PBEsol run on FePtPd2 in Fm-3m (remark: another spin order may be lower) finished: net magnetic moment = 3.86 μB/formula unit
HSEsol run on AgAl31Sn16Te16 in No. 3 finished: net magnetic moment = 0.00 μB/formula unit